Calculated properties

According to r2SCAN+SOC, holes in CaPdTeO₆ (space group P3̄1c, no. 163) (remark: The holes are so heavy that they may hop rather than move in bands, which the calculation assumes) has a highest power factor over relaxation time (600 K) of 18 ×10¹⁰ W/(m K² s) and a highest power factor over relaxation time (900 K) of 18 ×10¹⁰ W/(m K² s). At the r2SCAN+SOC level, electrons in Sr₄HfTi₃O₁₂ (strontium hafnium titanium oxide) (space group Cmmm, no. 65) shows a highest power factor over relaxation time (with a coefficient of at least 100 microvolt per K, 600 K) of 15 ×10¹⁰ W/(m K² s). According to HSE06+SOC, electrons in mercuric bromide (space group P3̄m1, no. 164) has a highest power factor over relaxation time (300 K) of 2.1 ×10¹⁰ W/(m K² s), a highest power factor over relaxation time (600 K) of 5.6 ×10¹⁰ W/(m K² s) and a highest power factor over relaxation time (900 K) of 17 ×10¹⁰ W/(m K² s). According to r2SCAN+SOC, electrons in Cs2HfF6 (space group P-3m1) has a highest power factor over relaxation time (300 K) of 3.6 ×10¹⁰ W/(m K² s), a highest power factor over relaxation time (600 K) of 7.9 ×10¹⁰ W/(m K² s) and a highest power factor over relaxation time (900 K) of 9.4 ×10¹⁰ W/(m K² s). According to r2SCAN+SOC, holes in MgCdTeSe (space group R3m, no. 160) has a highest power factor over relaxation time (300 K) of 5.6 ×10¹⁰ W/(m K² s), a highest power factor over relaxation time (600 K) of 11 ×10¹⁰ W/(m K² s) and a highest power factor over relaxation time (900 K) of 17 ×10¹⁰ W/(m K² s). At the r2SCAN+SOC level, holes in BaZnSi (space group P63/mmc) (remark: The undoped crystal's own electrons and holes change the coefficient by 10 μV/K or more up to 10²¹ per cm³ at 300 K, up to 10²¹ at 600 K and up to 10²¹ at 900 K, and the second set's often at heavier doping and lower temperature too. Those values, of which some even have their sign reversed, hang on the overlap, and on giving electrons and holes the same relaxation time. r2SCAN can close a real gap. HSE06 gives these bands no gap) shows a highest power factor over relaxation time (600 K) of 1.1 ×10¹⁰ W/(m K² s) and a highest power factor over relaxation time (900 K) of 3.9 ×10¹⁰ W/(m K² s). According to hybrid DFT (HSE06), electrons in DyVO4 (space group I41/amd) has a highest power factor over relaxation time (300 K) of 4.3 ×10¹⁰ W/(m K² s), a highest power factor over relaxation time (600 K) of 12 ×10¹⁰ W/(m K² s) and a highest power factor over relaxation time (900 K) of 20 ×10¹⁰ W/(m K² s). According to HSE06+SOC, electrons in AgMg₂AlTe₄ (silver magnesium aluminum telluride) (space group I4̄2m, no. 121) has a highest power factor over relaxation time (with a coefficient of at least 100 microvolt per K, 300 K) of 1.6 ×10¹⁰ W/(m K² s) and a highest power factor over relaxation time (with a coefficient of at least 100 microvolt per K, 600 K) of 25 ×10¹⁰ W/(m K² s). According to HSE06+SOC, electrons in tripotassium hydrogen diselenate (space group C2/c, no. 15) has a highest power factor over relaxation time (300 K) of 3.0 ×10¹⁰ W/(m K² s), a highest power factor over relaxation time (600 K) of 8.5 ×10¹⁰ W/(m K² s) and a highest power factor over relaxation time (900 K) of 15 ×10¹⁰ W/(m K² s). According to HSE06+SOC, electrons in Sc₂SeS₂ (space group Immm, no. 71) has a highest power factor over relaxation time (with a coefficient of at least 100 microvolt per K, 300 K) of 9.3 ×10¹⁰ W/(m K² s). According to r2SCAN+SOC, holes in Ca₂Ge₃O₈ (space group C2/m, no. 12) has a highest power factor over relaxation time (300 K) of 23 ×10¹⁰ W/(m K² s), a highest power factor over relaxation time (600 K) of 25 ×10¹⁰ W/(m K² s) and a highest power factor over relaxation time (900 K) of 25 ×10¹⁰ W/(m K² s). At the r2SCAN+SOC level, electrons in elpasolite cesium sodium bismuth chloride shows a highest power factor over relaxation time (300 K) of 6.8 ×10¹⁰ W/(m K² s), a highest power factor over relaxation time (600 K) of 12 ×10¹⁰ W/(m K² s) and a highest power factor over relaxation time (900 K) of 11 ×10¹⁰ W/(m K² s). According to r2SCAN+SOC, holes in AuAlTe₂ (gold aluminum telluride) (space group Pccm, no. 49) has a highest power factor over relaxation time (300 K) of 7.7 ×10¹⁰ W/(m K² s), a highest power factor over relaxation time (600 K) of 21 ×10¹⁰ W/(m K² s) and a highest power factor over relaxation time (900 K) of 34 ×10¹⁰ W/(m K² s). At the HSE06+SOC level, electrons in TlLuTe2 (space group R-3m) shows a highest power factor over relaxation time (300 K) of 26 ×10¹⁰ W/(m K² s), a highest power factor over relaxation time (600 K) of 59 ×10¹⁰ W/(m K² s) and a highest power factor over relaxation time (900 K) of 90 ×10¹⁰ W/(m K² s).